formula; space group; method; remark; result
Li2WO2(OH)4; C2/m, No. 12; r2SCAN+D4; -; magnetic moment 0.00 μB per formula unit
LiBaCuGe; P2_1/m, No. 11; PBE; -; net moment m per formula unit 0.00 μ_B
Sc4SbTeBr4; P2/m, No. 10; r²SCAN; -; total magnetic moment per formula unit 0.00 μB
MgAuN; F-43m, No. 216; r²SCAN; -; total magnetic moment per formula unit 0.00 μB
Sm2ONBr; P3m1, No. 156; r²SCAN; 4f moments left out; total magnetic moment per formula unit 0.00 μB
La3Fe2Sb3O14; R-3m; PBEsol; another spin order may be lower; total magnetic moment 8.03 μB/formula unit
Ni6HgIn; P-6m2, No. 187; r2SCAN+rVV10; -; total magnetic moment per formula unit 2.44 μB
zinc hydride (ZnH2); P4_2/mnm, No. 136; r²SCAN; -; magnetic moment 0.00 μB/formula unit
Mg2ZnBeTe4; Pmn21; r2SCAN+rVV10; -; total magnetic moment 0.00 μB per formula unit
Nb3VSe8; P3m1, No. 156; PBE; another spin order may be lower; total magnetic moment per formula unit 0.98 μB
Mn4Co3Po; P4mm, No. 99; r²SCAN; the magnetic order is undecided; magnetic moment per formula unit 0.00 μB
MnPd4Cu; P-1, No. 2; HSE12s; -; magnetic moment 0.00 μB/formula unit
Na7Ti13O26; P-1, No. 2; r²SCAN; the magnetic order is undecided; net magnetic moment 7.00 μB per formula unit
germanium nitride (Ge3N4); P6_3/mmc, No. 194; r²SCAN; -; M_tot 0.00 μB per formula unit
Cu2CoSiS4; I-42m; r2SCAN+rVV10; -; magnetic moment 0.00 μB per formula unit
SnI2Cl6; P-1, No. 2; r2SCAN+rVV10; -; net magnetic moment 0.00 μB per formula unit
HfTl; Cmcm; PBEsol; -; magnetic moment 0.00 μB per formula unit
CrWSiO8; C222_1, No. 20; r2SCAN+rVV10; -; total spin moment 0.00 μB per formula unit
lithium hydrosulfide (LiSH); Ama2, No. 40; r²SCAN; -; magnetic moment per formula unit 0.00 μB
Mn3Co4Ga; I4/mmm, No. 139; PBEsol; -; magnetic moment 12.02 μB/formula unit
AgMgRuF6; P-31c; r²SCAN; -; total magnetic moment 1.00 μB/formula unit
Ti5Rh; P4/mmm; r²SCAN; -; net magnetic moment 0.00 μB per formula unit
TiPt3Sb5; P1, No. 1; r2SCAN+rVV10; the magnetic order is undecided; net moment m per formula unit 0.08 μ_B
gamma-MoC; P-6m2; r²SCAN; -; net moment 0.00 μB/formula unit
Cu2Mn4Se5; Cm, No. 8; r²SCAN; -; net magnetic moment 0.00 μB/formula unit
Ba4Hf2C2O7; Pmma; r²SCAN; -; net magnetic moment 0.00 μB per formula unit
Sc3Pt2In3; P-62m, No. 189; r2SCAN+rVV10; -; net magnetic moment 0.00 μB/formula unit
Chevrel-phase BaMo6S8; -; r²SCAN; -; total spin moment 1.92 μB per formula unit
Ir10Cu2Au16Be12Cd2Al3; Cm, No. 8; r²SCAN; -; net moment per formula unit 0.00 μB
LuCuZn2O4; P-3m1; r²SCAN; -; magnetic moment per formula unit 0.00 μB
Zn3GeP2Se2; Pm; r2SCAN+rVV10; -; M_tot 0.00 μB per formula unit
ScGe3Te6; P2_1/m, No. 11; r2SCAN+rVV10; -; net moment per formula unit 0.00 μB